Computed values

crystal & space group & method & result \\
\hline
tetragonal NbIr₈ & I4/mmm, tetragonal & DFT (r2SCAN) & unit cell volume 261.2 Å³; number of formula units Z 2 \\
SrI2 & R-3m & r2SCAN+D3(BJ) & unit cell volume (hexagonal axes, Z = 6) 825.7 Å³ \\
CaCdF4 & P4/mmm & DFT-PBE & unit cell volume 83.26 Å³; number of atoms in the cell 6; volume per atom 13.88 Å³ \\
monoclinic ordered AlP₀.₅As₀.₅ & Cm, monoclinic & PET-OMat-S (machine-learned potential) & conventional cell volume (24 atoms) 531.9 Å³ \\
trigonal GeW₁₈O₃₈ & P3, trigonal & r2SCAN+U & unit-cell volume 622.4 Å³; number of atoms in the cell 57 \\
orthorhombic boron fluoride oxide (BOF) & Pmc2₁, orthorhombic & r2SCAN+rVV10 & unit cell volume 61.26 Å³; number of formula units Z 2 \\
hexagonal LiWN₂ & P6₃/mmc, hexagonal & rev-vdW-DF2 & unit-cell volume (8 atoms) 76.88 Å³ \\
tetragonal CaNiSi₃ & P4mm, tetragonal & DFT (r2SCAN) & cell volume V 80.80 Å³; number of formula units Z 1 \\
tetragonal BaMgBi₂ & P4/nmm, tetragonal & SevenNet-0 (machine-learned potential) & volume of the conventional unit cell (Z = 2) 285.6 Å³; volume per atom 35.70 Å³ \\
orthorhombic La₂Rh₂Zn & Immm, orthorhombic & DFT (r2SCAN) & cell volume 219.0 Å³; number of atoms in the cell 10 \\
cubic zirconium dodecaboride (ZrB₁₂) & Fm-3m, cubic & PBEsol+SOC & cell volume V (52 atoms) 399.4 Å³; volume per atom 7.681 Å³ \\
cubic Ag₇Cu & Fm-3m, cubic & SG4 & cell volume V (Z = 4) 514.2 Å³ \\
rhombohedral Hf₂Ga₂C & R-3m, rhombohedral & DFT (LDA) & cell volume V (hexagonal axes, 15 atoms) 248.5 Å³; volume per atom 16.57 Å³ \\
chalcopyrite copper thiogallate & - & PBE0-1/3 & unit cell volume 301.8 Å³; number of atoms in the cell 16 \\
tetragonal Sr₂SnBiP₂ & P4mm, tetragonal & PET-OMat-S (machine-learned potential) & unit cell volume (Z = 1) 181.1 Å³; volume per atom 30.19 Å³ \\
NbMnAs & P-62m & DFT-PBE & volume of the unit cell (Z = 3) 133.0 Å³ \\